First-principles data

Within r2SCAN, tetragonal LaBa$_{8}$ [I4/mmm, no. 139] is found to have a magnetic moment on the lanthanum atom of 0.63 Bohr magnetons.

Cs2CdZn3F12 [R-3m] was studied in r2SCAN, where its magnetic moment on the cadmium atom equals 0.06 Bohr magnetons and its magnetic moment on the zinc atom equals 0.21 Bohr magnetons.

monoclinic NpK$_{2}$O$_{2}$Cl$_{4}$ [C2/m, no. 12] was studied in r2SCAN+rVV10, where its magnetic moment on the neptunium atom equals 0.81 Bohr magnetons and its magnetic moment on the oxygen atom equals -0.04 Bohr magnetons.

hexagonal NpF$_{3}$ [P6$_{3}$/mmc, no. 194] was studied in r2SCAN+U, where its magnetic moment on the neptunium atom equals 3.52 Bohr magnetons.

Within r2SCAN, tetragonal Ni$_{15}$MnGe$_{4}$ [P4/mmm, no. 123] is found to have a magnetic moment on the manganese atom of 3.60 Bohr magnetons.

monoclinic Nb$_{2}$Ti$_{3}$Zr$_{2}$ [C2/m, no. 12] was studied in r2SCAN, where its magnetic moment on the zirconium atom equals -0.11 Bohr magnetons and its magnetic moment on the niobium atom equals -0.25 Bohr magnetons.

Within r2SCAN, rhombohedral Co$_{10}$FeMn$_{4}$Ge$_{5}$ [R-3m, no. 166] is found to have a magnetic moment on the iron atom of 3.01 Bohr magnetons.

tetragonal U$_{3}$BiO$_{4}$ [P4/mmm, no. 123] was studied in r2SCAN+U, where its magnetic moment on the bismuth atom equals -0.17 Bohr magnetons and its magnetic moment on the oxygen atom equals -0.04 Bohr magnetons.

Within r2SCAN, Ca2GaTcO6 [P21/c] is found to have a magnetic moment on the technetium atom of 1.13 Bohr magnetons.

Within r2SCAN, orthorhombic FeMo$_{2}$Nb$_{3}$ [Cmmm, no. 65] is found to have a magnetic moment on the iron atom of 2.28 Bohr magnetons.

orthorhombic IrCoMnTa [Pmmm, no. 47] was studied in r2SCAN, where its magnetic moment on the tantalum atom equals -0.05 Bohr magnetons, its magnetic moment on the manganese atom equals 3.79 Bohr magnetons, its magnetic moment on the cobalt atom equals 1.69 Bohr magnetons and its magnetic moment on the iridium atom equals 0.43 Bohr magnetons.

Within r2SCAN+U, K2InNpCl6 [C2/m] is found to have a magnetic moment on the neptunium atom of 3.70 Bohr magnetons.